Computed values

Within r2SCAN, tetragonal Ac3V2N6 [I4/mmm, tetragonal] is found to have a mean Bader charge (Ac) of 2.02 e, a mean Bader charge (V) of 1.83 e and a mean Bader charge (N) of -1.62 e.

Within PBEsol, tetragonal ScCr4C4 [I4/m, tetragonal] (+1% [110] uniaxial strain) is found to have a density of states within about 0.2 eV of the Fermi level of 0.754 states/eV per atom, an energy relative to the unstrained cell of 0.440 meV/atom and a uniaxial stress, positive in tension of 1.708 GPa.

the (110) monoclinic CdBiS2Cl surface [C2/m, monoclinic] (11.3 Å thin film) was studied in HSE06, where its computed smallest direct gap equals 2.978 eV.

C substituting for As in monoclinic Ba2CaAl2As4 [C2/m, monoclinic] (4i, frac. coords. 0.21 0 0.18, growth conditions minimizing the defect's E_form) was studied in r2SCAN+rVV10 with HSE06 band edges, where its formation energy with Fermi level in mid gap equals 2.10 eV.